First-principles data

Within MS-PBEl, tetragonal NiW2 (space group I4/mcm) is found to have a unit-cell volume (12 atoms) of 166.9 Å³.
RbHf6(CN2)2F21 (space group Cm) was studied in r2SCANh, where its conventional cell volume equals 2127 Å³ and its number of formula units Z equals 4.
Within DFT-PBE, monoclinic Si3GeO8 (space group C2) is found to have a unit cell volume of 368.8 Å³, a number of formula units Z of 2 and a volume per atom of 15.37 Å³.
Within r2SCAN+rVV10, monoclinic VCu3Ba2S6 (space group C2/c) is found to have a unit-cell volume (48 atoms) of 1028 Å³.
monoclinic Li2Au2YCa (space group Cm) was studied in HISS, where its volume of the conventional unit cell equals 260.4 Å³ and its number of atoms in the cell equals 12.
Within DFT-r2SCAN, tetragonal V2InLuO8 (space group I-4m2) is found to have a cell volume V (Z = 2) of 299.6 Å³ and a volume per atom of 12.48 Å³.
monoclinic Cd2Si2AsP3 (space group C2) was studied in DFT-r2SCAN, where its unit cell volume (16 atoms) equals 349.3 Å³.
Within vdW-DF-C09, tetragonal AlRu2Ta (space group P4/mmm) is found to have a cell volume V of 58.20 Å³ and a number of atoms in the cell of 4.
Within DFT-r2SCAN, tetragonal AuCuLa10 (space group I4/mmm) is found to have a volume of the conventional unit cell of 789.6 Å³, a number of formula units Z of 2 and a volume per atom of 32.90 Å³.
alpha-Ga2O3 (space group R-3c) was studied in DFT-HSE06, where its cell volume (hexagonal axes) equals 288.9 Å³, its number of formula units Z equals 6 and its volume per atom equals 9.630 Å³.
Within DFT-r2SCAN, orthorhombic Au5Cr (space group Pmmm) is found to have a unit cell volume of 103.2 Å³ and a number of atoms in the cell of 6.
LuAu2AgGa2 (space group P-3m1) was studied in DFT-r2SCAN, where its cell volume V (Z = 1) equals 110.4 Å³.
Within r2SCANh, LiAlSiS4 (space group C2) is found to have a cell volume (Z = 4) of 581.0 Å³.
Within DFT-r2SCAN, monoclinic Ga3FeHf3 (space group C2/m) is found to have a conventional cell volume (28 atoms) of 489.4 Å³ and a volume per atom of 17.48 Å³.
Within TPSS, monoclinic Bi2Si2O7 (space group C2/m) is found to have a volume of the unit cell of 311.6 Å³ and a number of formula units Z of 2.
Within rVV10, cubic GaHfPd2 (space group Fm-3m) is found to have a conventional cell volume (Z = 4) of 270.7 Å³ and a volume per atom of 16.92 Å³.